DFT results

Q: What does r2SCAN+rVV10 give for tetragonal Cu2MgSnTe4 in I-42m, no. 121?
A: The volume per atom is 29.6 Å3/atom.

Q: What does hybrid DFT (HSE06) give for Ni3InTe2 in I4/mmm?
A: The largest absolute integrated magnetization in any Ni atomic sphere is 0.65 Bohr magnetons.

Q: What does r2SCAN+rVV10 with HSE06 band edges give for S vacancy in Hg4SeS3 in Pmn21 (site 4b at 0.25 0.33 0.11, in the growth that favours it most) (remark: further charges may be stable)?
A: The formation energy E_f of the defect with charge +2 for a Fermi level at the top of the valence band is -0.25 eV, the formation energy E_f of the defect with charge +1 for a Fermi level at the top of the valence band is 0.05 eV and the formation energy E_f of the defect with charge 0 for a Fermi level at the top of the valence band is 0.35 eV.

Q: What does OFR2 give for a two-dimensional structure of hexagonal MoTe2 (molybdenum(IV) telluride) in P-6m2, no. 187 (4 layers) (remark: doubtful)?
A: The electron effective mass is 0.58 m_e.

Task: estimate the DFT (r2SCAN) result for GeSi in C2/m (at 300 K).
Answer: third- to second-order force ratio F3/F2 in percent at classical thermal displacements 15, % of heat-carrying phonon scattering from 4ph processes 5 and percentage of lattice thermal conductivity from wave-like tunnelling 0.00

Task: estimate the DFT (r2SCAN) result for orthorhombic CeNiGa in Pnma, no. 62.
Answer: electric field gradient Vzz at Ni 2.55 ×10²¹ V/m², η of the EFG at Ni 0.58, abs(CQ) for Ni 10.0 MHz, highest-frequency Ni NQR line 5.27 MHz, electric field gradient Vzz at Ga -2.18 ×10²¹ V/m² and η of the EFG at Ga 0.47

Q: What does r2SCAN+rVV10 give for rhombohedral AuZnBi in R-3m, no. 166?
A: The number of 6p electrons per bismuth atom in filled states is 3.4 and the barycentre of the filled part of the Bi 6p band referenced to the Fermi energy is -2.79 eV.

Q: What does hybrid DFT (HSE06) give for orthorhombic MgZrSc5Sn in Amm2, no. 38?
A: The calculated energy band gap is 0.00 eV.